1. In4NAs3 (R3m, No. 160), under biaxial strain of -0.8% in the (0001) plane: optB88-vdW electronic DOS in a window of about ±0.2 eV centered on the Fermi energy 0.116 states/eV per atom, strain-induced change in total energy 1.105 meV atom⁻¹, average in-plane stress (tensile positive) -0.857 GPa
2. ScYP2 (R-3m, No. 166): rSCAN electronic DOS in a window of about ±0.2 eV centered on the Fermi energy 0.097 states/eV per atom
3. D019 Ir3Mo: r²SCAN (remark: doubtful) electronic DOS in a window of about ±0.2 eV centered on the Fermi energy 0.659 states/eV per atom
4. GaInHf4 (C2/m, No. 12): AM05 electronic DOS in a window of about ±0.2 eV centered on the Fermi energy 0.616 states/eV per atom
5. VNi2Ga (P4/mmm), (110) surface, 7.4 Å film: LDA electronic DOS in a window of about ±0.2 eV centered on the Fermi energy 0.873 states/eV per atom
6. PbP (R3m, No. 160): r²SCAN+rVV10 electronic DOS in a window of about ±0.2 eV centered on the Fermi energy 0.202 states/eV per atom, mean Fermi velocity ⟨vF⟩ 5.782 10⁵ m/s
7. Hf5Se4 (I4/m, No. 87), with the lattice vectors of Hf5Te4: GGA-PBEsol electronic DOS in a window of about ±0.2 eV centered on the Fermi energy 0.646 states/eV per atom
8. MoCaF6 (Fm-3m, No. 225): OFR2 electronic DOS in a window of about ±0.2 eV centered on the Fermi energy 0.925 states/eV per atom, spin polarization near the Fermi level 100 %, largest atomic spin magnetic moment 1.704 Bohr magnetons
9. CoGe2 (C2/m), +3% biaxial strain in the (001) plane: LDA electronic DOS in a window of about ±0.2 eV centered on the Fermi energy 0.578 states/eV per atom
10. PtV3Hf2 (R-3m, No. 166), uniaxial strain ε = -1.5% along [0001]: LDA electronic DOS in a window of about ±0.2 eV centered on the Fermi energy 0.869 states/eV per atom
11. GaAg2Ca3 (P4/mmm, No. 123), under biaxial strain of +1% in the (100) plane: r²SCAN electronic DOS in a window of about ±0.2 eV centered on the Fermi energy 0.568 states/eV per atom, strain-induced change in total energy 1.293 meV atom⁻¹, average in-plane stress (tensile positive) 0.849 GPa
12. AlZnCuCa (R3m, No. 160): HSE electronic DOS in a window of about ±0.2 eV centered on the Fermi energy 0.340 states/eV per atom, mean Fermi velocity ⟨vF⟩ 7.948 10⁵ m/s